[PBE] CsCl-type HgMn: unit cell volume (Z = 1) = 36.02 Å³
[LDA] AcSn3 in Pm-3m: volume of the unit cell (Z = 1) = 110.8 Å³
[PBE] Sc₄C₃N in Pm3̄m: conventional cell volume = 99.86 Å³, number of formula units Z = 1
[PBEsol] Ca2RuRhO6 in C2/m: unit-cell volume = 217.9 Å³, number of formula units Z = 2, volume per atom = 10.89 Å³
[PET-OMAD-S (machine-learned potential)] ordered Y₄CSe₁.₅S₀.₅ in C2/m: volume of the unit cell = 665.3 Å³, number of atoms in the cell = 28
[PET-OMat-S (machine-learned potential)] AuMg3Zn2 in Amm2: unit cell volume (Z = 2) = 212.8 Å³
[r2SCAN] sodium lithium magnesium sulfide (NaLiMgS₂) in I4̄m2: cell volume (Z = 2) = 203.2 Å³
[r2SCAN] intermetallic Ti₂Cu₃Al in Cmmm: unit cell volume (12 atoms) = 166.6 Å³, volume per atom = 13.88 Å³
[PBEsol] Ba2CdCaSe4 in P2/m: unit cell volume = 232.3 Å³, number of atoms in the cell = 8
[rVV10] niobium tin sulfide (NbSn₃S₈) in P2/m: volume of the conventional unit cell (Z = 1) = 277.9 Å³
[PBE+D3(BJ)] CaSn2ZnO4 in I4mm: conventional cell volume (Z = 2) = 281.8 Å³
[GFN1-xTB (tight binding)] NaCl-type AlAs: cell volume V (Z = 4) = 132.6 Å³, volume per atom = 16.57 Å³